First-principles data

With r²SCANh, of the electrons alone, at long wavelengths, we obtain for orthorhombic CdZn2S3 (cadmium zinc sulfide) in Cmc21, #36 a linear birefringence of 0.014 and a refractive index of 2.271.
Calculations on CaNdAlO4 in I4mm with HSE06, of the electrons alone, at long wavelengths yield a linear birefringence of 0.020 and a refractive index of 1.939. As measured, CaNdAlO4 (I4/mmm) has a refractive index of 1.962 (at 589 nm, middle principal value).
With B3LYP, of the electrons alone, at long wavelengths, we obtain for tetragonal Zn2SiS4 in I-42m, #121 a linear birefringence of 0.017 and a refractive index of 2.194.
Calculations on monoclinic strontium metaniobate in P21/c, #14 with r²SCANh, of the electrons alone, at long wavelengths yield a linear birefringence of 0.149 and a refractive index of 2.111.
With r²SCANh, of the electrons alone, at long wavelengths, we obtain for SrBe(CN2)2 in I4/mcm a linear birefringence of 0.502 and a refractive index of 1.814.
With r²SCAN, of the electrons alone, at long wavelengths, we obtain for monoclinic InSb2Se2S2Cl in C2/m, #12 a linear birefringence of 0.510 and a refractive index of 3.077.
Calculations on orthorhombic calcium gallium sulfide in Fddd, #70 with r²SCANh, of the electrons alone, at long wavelengths yield a linear birefringence of 0.220 and a refractive index of 2.231.
Calculations on KTlBr4 in Pnna with r²SCANh, of the electrons alone, at long wavelengths yield a linear birefringence of 0.029 and a refractive index of 1.784.